[r²SCAN] tetragonal Pt9CrSb2 [P4/mmm, tetragonal]: unit cell volume (Z = 1) = 193.0 Å³, volume per atom = 16.08 Å³